Calculated properties

GdCoSi₃ in Fmm2 | HISS | volume of the conventional unit cell 305.1 Å³ | number of atoms in the cell 20 | volume per atom 15.26 Å³
Fe6ZnGe in P4/mmm | r2SCAN | unit cell volume 96.17 Å³ | number of formula units Z 1
NbTiGe in I4/mmm | PET-OMat-S (machine-learned potential) | cell volume V (Z = 4) 198.8 Å³ | volume per atom 16.57 Å³
Sc₄Sb₄SeS₃ in I4mm | r2SCAN | unit cell volume 531.9 Å³ | number of formula units Z 2
ordered Sc₀.₅Ga₀.₂₅Al₀.₂₅N in P1 | r2SCAN | volume of the unit cell (8 atoms) 81.95 Å³
magnesium scandium sulfide in R-3m | r²SCAN+D3(BJ) | unit cell volume (hexagonal axes, 21 atoms) 493.9 Å³ | volume per atom 23.52 Å³
InAgZr₂O₆ in I-42m | MACE-MPA-0 (machine-learned potential) | unit cell volume 270.0 Å³ | number of atoms in the cell 20
Sr₆Ca₂CuCo₇O₂₄ in P1 | r²SCAN+U | unit cell volume (Z = 1) 445.2 Å³ | volume per atom 11.13 Å³
ScAgHfS4 in Imma | PBEsol | volume of the unit cell 592.3 Å³ | number of atoms in the cell 28
AlB₃AsSb₃ in Pmm2 | LDA | cell volume (Z = 1) 149.2 Å³
Ca₂ZnH₃O₃F₃ in Cm | r2SCAN | unit cell volume 297.3 Å³ | number of atoms in the cell 24 | volume per atom 12.39 Å³
hexagonal cadmium(II) sulfide | LDA | conventional cell volume (4 atoms) 97.72 Å³ | volume per atom 24.43 Å³
Sc₂Pd₂Pb in P4/mbm | PBEsol | cell volume V (Z = 2) 190.0 Å³
URhSi₅ in P4/mmm | HSE06 | unit cell volume 109.2 Å³ | number of formula units Z 1
Sr₃Zn₃CdIn₂Ga₆ in C2 | PBEsol | volume of the conventional unit cell (Z = 2) 642.7 Å³
Hf₂B₃ in Cmcm | r²SCAN+rVV10 | cell volume V 220.4 Å³ | number of atoms in the cell 20